{"formula": "Ta₃NbGa₂C₂ (tantalum niobium gallium carbide)", "sg": "P3m1, No. 156", "xc": "r2SCAN", "energy above hull [meV/atom]": 9, "cohesive energy [eV/atom]": 6.99, "states at Fermi level [per eV per atom]": 0.38, "unenhanced Sommerfeld coefficient [mJ/(mol K²)]": 7.20, "density [g/cm³]": 11.65, "formation energy with spin-orbit coupling [eV/atom]": -0.587}
{"formula": "intermetallic LaHfPd₂", "sg": "R-3m, No. 166", "xc": "r2SCAN", "energy above hull [meV/atom]": 112, "cohesive energy [eV/atom]": 5.28, "states at Fermi level [per eV per atom]": 0.75, "unenhanced Sommerfeld coefficient [mJ/(mol K²)]": 7.08, "density [g/cm³]": 9.58, "formation energy with spin-orbit coupling [eV/atom]": -0.654}
{"formula": "NbNi₂B₂ (niobium nickel boride)", "sg": "Cmc2₁, No. 36", "xc": "r2SCAN", "energy above hull [meV/atom]": 29, "cohesive energy [eV/atom]": 6.16, "states at Fermi level [per eV per atom]": 0.51, "unenhanced Sommerfeld coefficient [mJ/(mol K²)]": 6.00, "density [g/cm³]": 7.92}
{"formula": "SrZnAs₂ (strontium zinc arsenide)", "sg": "Pnma, No. 62", "xc": "r2SCAN", "energy above hull [meV/atom]": 23, "cohesive energy [eV/atom]": 3.09, "states at Fermi level [per eV per atom]": 0.06, "unenhanced Sommerfeld coefficient [mJ/(mol K²)]": 0.56, "density [g/cm³]": 5.44}
{"formula": "intermetallic CaIr₂Al₅", "sg": "Immm, No. 71", "xc": "r2SCAN", "energy above hull [meV/atom]": 99, "cohesive energy [eV/atom]": 5.02, "states at Fermi level [per eV per atom]": 0.42, "unenhanced Sommerfeld coefficient [mJ/(mol K²)]": 7.92, "density [g/cm³]": 6.45, "formation energy with spin-orbit coupling [eV/atom]": -0.726}
{"formula": "intermetallic YPtZn₂Ga", "sg": "Imm2, No. 44", "xc": "r2SCAN", "energy above hull [meV/atom]": 77, "cohesive energy [eV/atom]": 3.81, "states at Fermi level [per eV per atom]": 0.46, "unenhanced Sommerfeld coefficient [mJ/(mol K²)]": 5.45, "density [g/cm³]": 8.88, "formation energy with spin-orbit coupling [eV/atom]": -0.679}
{"formula": "intermetallic PdAgAu₁₄", "sg": "Amm2, No. 38", "xc": "r2SCAN", "energy above hull [meV/atom]": 11, "cohesive energy [eV/atom]": 3.46, "states at Fermi level [per eV per atom]": 0.37, "unenhanced Sommerfeld coefficient [mJ/(mol K²)]": 14.1, "density [g/cm³]": 17.77, "formation energy with spin-orbit coupling [eV/atom]": -0.029}
{"formula": "Ba₃CrNb₂O₉ (barium chromium niobium oxide)", "sg": "P-3m1, No. 164", "xc": "r2SCAN+U", "energy above hull [meV/atom]": 7, "states at Fermi level [per eV per atom]": 0.15, "unenhanced Sommerfeld coefficient [mJ/(mol K²)]": 5.4, "density [g/cm³]": 6.60}
{"formula": "intermetallic Ti₂Zn", "sg": "Cmcm, No. 63", "xc": "r2SCAN", "energy above hull [meV/atom]": 50, "cohesive energy [eV/atom]": 3.74, "states at Fermi level [per eV per atom]": 0.77, "unenhanced Sommerfeld coefficient [mJ/(mol K²)]": 5.46, "density [g/cm³]": 5.54}
{"formula": "intermetallic Mg₃InGa₁₂", "sg": "P4/mmm, No. 123", "xc": "r2SCAN", "energy above hull [meV/atom]": 98, "cohesive energy [eV/atom]": 2.59, "states at Fermi level [per eV per atom]": 0.33, "unenhanced Sommerfeld coefficient [mJ/(mol K²)]": 12.5, "density [g/cm³]": 5.78}
{"formula": "intermetallic NiPt₉Ga₂", "sg": "P4/mmm, No. 123", "xc": "r2SCAN", "energy above hull [meV/atom]": 40, "cohesive energy [eV/atom]": 5.43, "states at Fermi level [per eV per atom]": 0.86, "unenhanced Sommerfeld coefficient [mJ/(mol K²)]": 24.4, "density [g/cm³]": 18.34, "formation energy with spin-orbit coupling [eV/atom]": -0.290}
{"formula": "intermetallic Sc₂Ni₂Al", "sg": "Immm, No. 71", "xc": "r2SCAN", "energy above hull [meV/atom]": 0.0, "cohesive energy [eV/atom]": 4.78, "states at Fermi level [per eV per atom]": 0.60, "unenhanced Sommerfeld coefficient [mJ/(mol K²)]": 7.10, "density [g/cm³]": 4.87}
{"formula": "MnCoSi", "sg": "P-62m", "xc": "r2SCAN", "energy above hull [meV/atom]": 24, "cohesive energy [eV/atom]": 4.65, "states at Fermi level [per eV per atom]": 0.51, "unenhanced Sommerfeld coefficient [mJ/(mol K²)]": 3.63, "density [g/cm³]": 6.55}
{"formula": "intermetallic Ba₂Au", "sg": "C2/m, No. 12", "xc": "r2SCAN+rVV10", "energy above hull [meV/atom]": 5, "cohesive energy [eV/atom]": 3.28, "states at Fermi level [per eV per atom]": 0.99, "unenhanced Sommerfeld coefficient [mJ/(mol K²)]": 6.96, "density [g/cm³]": 6.06, "formation energy with spin-orbit coupling [eV/atom]": -0.522}
{"formula": "intermetallic TaFe₂Pd₉", "sg": "P4/mmm, No. 123", "xc": "r2SCAN", "energy above hull [meV/atom]": 3, "cohesive energy [eV/atom]": 4.80, "states at Fermi level [per eV per atom]": 0.26, "unenhanced Sommerfeld coefficient [mJ/(mol K²)]": 7.3, "density [g/cm³]": 11.77, "formation energy with spin-orbit coupling [eV/atom]": -0.280}
{"formula": "Sc₂Pt₄InSi (scandium platinum indium silicide)", "sg": "Amm2, No. 38", "xc": "r2SCAN", "energy above hull [meV/atom]": 104, "cohesive energy [eV/atom]": 5.76, "states at Fermi level [per eV per atom]": 0.24, "unenhanced Sommerfeld coefficient [mJ/(mol K²)]": 4.56, "density [g/cm³]": 12.27, "formation energy with spin-orbit coupling [eV/atom]": -1.005}
{"formula": "AlIr₂NiTi₃Zn₂", "sg": "Amm2, No. 38", "xc": "r2SCAN", "energy above hull [meV/atom]": 30, "cohesive energy [eV/atom]": 5.06, "states at Fermi level [per eV per atom]": 0.65, "unenhanced Sommerfeld coefficient [mJ/(mol K²)]": 13.86, "density [g/cm³]": 9.50, "formation energy with spin-orbit coupling [eV/atom]": -0.671}
{"formula": "intermetallic Ba₃Pt₂Sn₄", "sg": "C2/m, No. 12", "xc": "r2SCAN", "energy above hull [meV/atom]": 53, "cohesive energy [eV/atom]": 4.21, "states at Fermi level [per eV per atom]": 0.47, "unenhanced Sommerfeld coefficient [mJ/(mol K²)]": 9.90, "density [g/cm³]": 7.32, "formation energy with spin-orbit coupling [eV/atom]": -0.805}
{"formula": "Nb2V", "sg": "I4/mmm", "xc": "r2SCAN", "energy above hull [meV/atom]": 66, "cohesive energy [eV/atom]": 5.81, "states at Fermi level [per eV per atom]": 1.10, "unenhanced Sommerfeld coefficient [mJ/(mol K²)]": 7.74, "density [g/cm³]": 7.83}
{"formula": "intermetallic Sc₁₁Ni₄Al₉", "sg": "Cmmm, No. 65", "xc": "r2SCAN", "energy above hull [meV/atom]": 0.0, "cohesive energy [eV/atom]": 4.54, "states at Fermi level [per eV per atom]": 0.47, "unenhanced Sommerfeld coefficient [mJ/(mol K²)]": 26.9, "density [g/cm³]": 3.75}
{"formula": "intermetallic La₁₂Ru₂Pt₅", "sg": "C2/m, No. 12", "xc": "r2SCAN", "energy above hull [meV/atom]": 48, "cohesive energy [eV/atom]": 5.40, "states at Fermi level [per eV per atom]": 0.86, "unenhanced Sommerfeld coefficient [mJ/(mol K²)]": 38.8, "density [g/cm³]": 8.06, "formation energy with spin-orbit coupling [eV/atom]": -0.744}
{"formula": "MnPt8Cu2", "sg": "C2/m", "xc": "r2SCAN", "energy above hull [meV/atom]": 38, "cohesive energy [eV/atom]": 5.38, "states at Fermi level [per eV per atom]": 0.80, "unenhanced Sommerfeld coefficient [mJ/(mol K²)]": 20.7, "density [g/cm³]": 18.05, "formation energy with spin-orbit coupling [eV/atom]": -0.229}
{"formula": "intermetallic Fe₂Pd₇", "sg": "Fmmm, No. 69", "xc": "r2SCAN", "energy above hull [meV/atom]": 0.0, "cohesive energy [eV/atom]": 4.38, "states at Fermi level [per eV per atom]": 0.51, "unenhanced Sommerfeld coefficient [mJ/(mol K²)]": 10.71, "density [g/cm³]": 10.9}
{"formula": "intermetallic TaV₆Mo₅", "sg": "Cmmm, No. 65", "xc": "r2SCAN", "energy above hull [meV/atom]": 42, "cohesive energy [eV/atom]": 5.45, "states at Fermi level [per eV per atom]": 0.91, "unenhanced Sommerfeld coefficient [mJ/(mol K²)]": 25.8, "density [g/cm³]": 9.22, "formation energy with spin-orbit coupling [eV/atom]": -0.102}
{"formula": "As₂CuSe", "sg": "P3m1, No. 156", "xc": "r2SCAN+rVV10", "energy above hull [meV/atom]": 51, "cohesive energy [eV/atom]": 3.31, "states at Fermi level [per eV per atom]": 0.38, "unenhanced Sommerfeld coefficient [mJ/(mol K²)]": 3.56, "density [g/cm³]": 5.81}
{"formula": "NaCuIrBr₆ (sodium copper iridium bromide)", "sg": "P-31c, No. 163", "xc": "r2SCAN+rVV10", "energy above hull [meV/atom]": 62, "cohesive energy [eV/atom]": 3.07, "states at Fermi level [per eV per atom]": 0.85, "unenhanced Sommerfeld coefficient [mJ/(mol K²)]": 18.09, "density [g/cm³]": 5.44, "formation energy with spin-orbit coupling [eV/atom]": -0.650}
{"formula": "Sr₂CoPdAs₄ (strontium cobalt palladium arsenide)", "sg": "Amm2, No. 38", "xc": "r2SCAN", "energy above hull [meV/atom]": 58, "cohesive energy [eV/atom]": 3.76, "states at Fermi level [per eV per atom]": 0.33, "unenhanced Sommerfeld coefficient [mJ/(mol K²)]": 6.24, "density [g/cm³]": 6.29}
{"formula": "MnCo5Al6", "sg": "Cmmm", "xc": "r2SCAN", "energy above hull [meV/atom]": 32, "cohesive energy [eV/atom]": 4.50, "states at Fermi level [per eV per atom]": 0.24, "unenhanced Sommerfeld coefficient [mJ/(mol K²)]": 6.8, "density [g/cm³]": 6.01}
{"formula": "intermetallic Ta₁₄VW", "sg": "Cmmm, No. 65", "xc": "r2SCAN", "energy above hull [meV/atom]": 30, "cohesive energy [eV/atom]": 7.76, "states at Fermi level [per eV per atom]": 1.05, "unenhanced Sommerfeld coefficient [mJ/(mol K²)]": 39.7, "density [g/cm³]": 16.25, "formation energy with spin-orbit coupling [eV/atom]": -0.009}
{"formula": "AgInPoSe", "sg": "I212121", "xc": "r2SCAN+rVV10", "energy above hull [meV/atom]": 43, "cohesive energy [eV/atom]": 3.04, "states at Fermi level [per eV per atom]": 0.001, "unenhanced Sommerfeld coefficient [mJ/(mol K²)]": 0.012, "density [g/cm³]": 6.72, "formation energy with spin-orbit coupling [eV/atom]": -0.265}
{"formula": "intermetallic Hf₆ZrAl", "sg": "Amm2, No. 38", "xc": "r2SCAN", "energy above hull [meV/atom]": 74, "cohesive energy [eV/atom]": 6.00, "states at Fermi level [per eV per atom]": 0.90, "unenhanced Sommerfeld coefficient [mJ/(mol K²)]": 17.04, "density [g/cm³]": 11.47, "formation energy with spin-orbit coupling [eV/atom]": -0.074}
{"formula": "intermetallic Pt₂CuSn", "sg": "P4/mmm, No. 123", "xc": "r2SCAN", "energy above hull [meV/atom]": 60, "cohesive energy [eV/atom]": 4.97, "states at Fermi level [per eV per atom]": 0.29, "unenhanced Sommerfeld coefficient [mJ/(mol K²)]": 2.72, "density [g/cm³]": 15.28, "formation energy with spin-orbit coupling [eV/atom]": -0.309}